DFT results

compound	symmetry	system	functional	E_ads of OH (HSE06+D4) [eV]	HSE06-D4 E_ad of Cl [eV]	chlorine adsorption energy minus OH adsorption energy from HSE06 with the D4 dispersion correction [eV]
Co3Ni5	P2/m	(012) surface	the study of adsorption in HSE06+D4 (starting from r2SCAN's structures)	-0.96	-1.99	-1.03